HfTiTe4 (#10)
functional: rVV10
unit cell volume (6 atoms): 178.0 Å³

Cs2SeCl4Br2 (#139)
functional: r2SCAN
unit cell volume (18 atoms): 590.4 Å³

ZrNi4Au (#216)
functional: r²SCAN+rVV10
unit cell volume (24 atoms): 307.7 Å³
volume per atom: 12.82 Å³

AlB2-type CaSi2 (P6/mmm)
functional: PBEsol
unit cell volume (3 atoms): 59.42 Å³
volume per atom: 19.81 Å³

NbAl5 (#164)
functional: r2SCAN
volume of the unit cell: 198.7 Å³
number of formula units Z: 2

Au2P2Se3S (#8)
functional: r²SCAN+D3(BJ)
cell volume: 380.4 Å³
number of formula units Z: 2
volume per atom: 23.78 Å³

KSn2Cl5 (#140)
functional: r²SCAN+rVV10
unit cell volume: 860.2 Å³
number of formula units Z: 4

ZrSe2I2 (#2)
functional: BEEF-vdW
unit cell volume (Z = 2): 357.8 Å³
volume per atom: 35.78 Å³

TaTiCN (#31)
functional: PBEsol
unit-cell volume (Z = 2): 81.50 Å³

TiTa2SnS8 (P2/m)
functional: HSE06+D3(BJ)
unit cell volume (Z = 1): 231.0 Å³

GaAlP2 (#156)
functional: PET-MAD-S 1.6 (machine-learned potential)
unit cell volume: 81.73 Å³
number of formula units Z: 1

RbW3Se3 (#176)
functional: r2SCAN
unit cell volume: 348.6 Å³
number of formula units Z: 2